BaMg2Zn2 (space group I4/mmm) | r2SCAN | unscreened plasma energy of free electrons: 5.48 eV | least unscreened plasma energy over polarisations: 5.12 eV | lowest plasmon: 9.97 eV | plasmonic quality −ε1/ε2 at 633 nm: 0.73 | sunlight absorbed by an opaque piece: 29 % | daylight through a 10 nm film: 32 %
Ba₂MgAu₆Al (space group R3̄m, rhombohedral) | r2SCAN | unscreened plasma energy of free electrons: 4.11 eV | least unscreened plasma energy over polarisations: 2.41 eV | lowest plasmon: 18.95 eV | plasmonic quality −ε1/ε2 at 633 nm: 0.37 | sunlight absorbed by an opaque piece: 39 % | daylight through a 10 nm film: 30 %
Ca₂LaCu₂Ge₂ (space group R3̄m, rhombohedral) | r²SCAN+rVV10 | unscreened plasma energy of free electrons: 2.84 eV | least unscreened plasma energy over polarisations: 2.44 eV | lowest plasmon: 12.18 eV | sunlight absorbed by an opaque piece: 51 % | daylight through a 10 nm film: 37 % | width of hyperbolic range: 0.00 eV
MoZn5 (space group Cmmm) | r2SCAN | unscreened plasma energy of free electrons: 4.13 eV | least unscreened plasma energy over polarisations: 3.49 eV | lowest plasmon: 14.95 eV | sunlight absorbed by an opaque piece: 48 % | daylight through a 10 nm film: 23 % | width of hyperbolic range: 0.00 eV
MoSb₂Se (space group P2₁/c, monoclinic) | r2SCAN | unscreened plasma energy of free electrons: 1.38 eV | least unscreened plasma energy over polarisations: 0.65 eV | lowest plasmon: 18.36 eV | sunlight absorbed by an opaque piece: 55 % | daylight through a 10 nm film: 22 % | width of hyperbolic range: 0.00 eV
Ca2LaZn3 (space group Cmmm) | r2SCAN | unscreened plasma energy of free electrons: 3.31 eV | least unscreened plasma energy over polarisations: 2.92 eV | lowest plasmon: 11.55 eV | plasmonic quality −ε1/ε2 at 633 nm: 0.45 | sunlight absorbed by an opaque piece: 36 % | daylight through a 10 nm film: 31 %
In₁₂Sn₆Bi (space group R3̄m, rhombohedral) | r2SCAN | unscreened plasma energy of free electrons: 4.33 eV | least unscreened plasma energy over polarisations: 4.22 eV | lowest plasmon: 11.83 eV | plasmonic quality −ε1/ε2 at 633 nm: 1.3 | sunlight absorbed by an opaque piece: 18 % | daylight through a 10 nm film: 14 %
AuCu3-type UTl₃ | r2SCAN | unscreened plasma energy of free electrons: 4.72 eV | lowest plasmon: 11.02 eV | plasmonic quality −ε1/ε2 at 633 nm: 0.79 | sunlight absorbed by an opaque piece: 29 % | daylight through a 10 nm film: 23 % | mean interband ε2 from 800 to 2500 nm: 54
Ca₃ScSn₁₂ (space group P4/mmm, tetragonal) | r2SCAN | unscreened plasma energy of free electrons: 4.78 eV | least unscreened plasma energy over polarisations: 4.58 eV | lowest plasmon: 13.41 eV | plasmonic quality −ε1/ε2 at 633 nm: 1.2 | sunlight absorbed by an opaque piece: 20 % | daylight through a 10 nm film: 17 %
AgZn₃Ga₃ (space group P6₃/m, hexagonal) | r2SCAN | unscreened plasma energy of free electrons: 7.97 eV | least unscreened plasma energy over polarisations: 7.13 eV | lowest plasmon: 12.75 eV | plasmonic quality −ε1/ε2 at 633 nm: 2.1 | sunlight absorbed by an opaque piece: 12 % | daylight through a 10 nm film: 12 %
MgRu₆P₄ (space group P6̄m2, hexagonal) | r2SCAN | unscreened plasma energy of free electrons: 3.29 eV | sunlight absorbed by an opaque piece: 45 % | daylight through a 10 nm film: 22 % | mean interband ε2 from 800 to 2500 nm: 37
YScIr (space group C2/m, monoclinic) | r2SCAN | unscreened plasma energy of free electrons: 2.49 eV | least unscreened plasma energy over polarisations: 2.27 eV | lowest plasmon: 11.92 eV | plasmonic quality −ε1/ε2 at 633 nm: 0.32 | sunlight absorbed by an opaque piece: 48 % | daylight through a 10 nm film: 39 %